DFT results

Sc2HfFe9 intermetallic [R-3m] / DFT-r2SCAN / net moment 18.35 μB/formula unit
Sn2W8Se13S16 [P-1] / r2SCAN+rVV10 / net moment 0.00 μB/formula unit
potassium lithium sulfide (KLiS) [P6_3/mmc] / DFT-r2SCAN / net moment 0.00 μB/formula unit
cesium plutonium chloride (Cs2PuCl6) [P-3m1] / HSE06+SOC / net moment 3.58 μB/formula unit
CrMnNi4 intermetallic [Amm2] / DFT-r2SCAN (remark: doubtful; another spin order may be lower) / net moment 1.98 μB/formula unit
cadmium nickel oxide (Cd5NiO6) [C2/m] / DFT-r2SCAN (remark: another spin order may be lower) / net moment 2.00 μB/formula unit
Ni2IrPt2 intermetallic [C2/m] / r2SCAN+rVV10 / net moment 2.81 μB/formula unit
LuGdO4 [Cm] / PBEsol+SOC (remark: other calculations of this phase find no net moment) / net moment 6.95 μB/formula unit
gadolinium hafnium oxide (Gd3HfO) [P-4m2] / HSEsol / net moment 0.00 μB/formula unit
iron aluminum nitride (Fe7AlN2) [P4/mmm] / DFT-PBEsol (remark: another spin order may be lower) / net moment 9.71 μB/formula unit
Zr2ReIn [P4/mmm] / DFT-r2SCAN / net moment 0.00 μB/formula unit
double perovskite La2CoFeO6 [P2_1/c] / DFT-r2SCAN / net moment 0.00 μB/formula unit
Fe2Pt2Pd3 intermetallic [I4/mmm] / DFT-PBE (remark: another spin order may be lower) / net moment 7.08 μB/formula unit
GdB2O4F [P2_1/c] / DFT-r2SCAN / net moment 0.00 μB/formula unit
cubic perovskite CsHgF3 [Pm-3m] / DFT-r2SCAN / net moment 0.00 μB/formula unit
Co3Cu intermetallic [P-6m2] / DFT-PBE (remark: another spin order may be lower) / net moment 4.74 μB/formula unit
SrRuOsO6 [P312] / mBEEF / net moment 0.00 μB/formula unit
Ca4Bi2O9 [P-3c1] / DFT-r2SCAN / net moment 0.00 μB/formula unit
strontium zinc germanide (Sr4Zn3Ge) [Amm2] / DFT-r2SCAN / net moment 0.00 μB/formula unit
NaNpCO5 [Pmn2_1] / HSEsol / net moment 2.0 μB/formula unit
Co2Al9 intermetallic [P2_1/c] / DFT-r2SCAN / net moment 0.00 μB/formula unit
Pd4Ni intermetallic [Immm] / rVV10 (remark: another spin order may be lower) / net moment 2.35 μB/formula unit
LaTh2SbO4 [P4/mmm] / DFT-PBE / net moment 0.00 μB/formula unit
sodium palladium oxide (NaPd2O4) [R-3m] / DFT-r2SCAN (remark: the magnetic order is undecided) / net moment 1.00 μB/formula unit
barium zinc antimonide (BaZnSb2) [P2_1/m] / r2SCAN+rVV10 / net moment 0.00 μB/formula unit
silver lead indium sulfide (AgPb2InS4) [C2/m] / r2SCAN+rVV10 / net moment 0.00 μB/formula unit
MnFePdCo intermetallic [P4mm] / RPBE (remark: another spin order may be lower) / net moment 8.82 μB/formula unit
nickel aluminum silicide (Ni6AlSi) [Fm-3m] / DFT-r2SCAN / net moment 1.21 μB/formula unit
RbCuZnTe2 [I-4m2] / HSEsol / net moment 0.00 μB/formula unit
Cs5Ge2TeS6 [P21/c] / DFT-r2SCAN / net moment 0.00 μB/formula unit
Sc2Rh intermetallic [I4/mmm] / DFT-r2SCAN / net moment 1.11 μB/formula unit
KTiF2Cl2 [P4/mmm] / DFT (LDA) (remark: another spin order may be lower) / net moment 1.00 μB/formula unit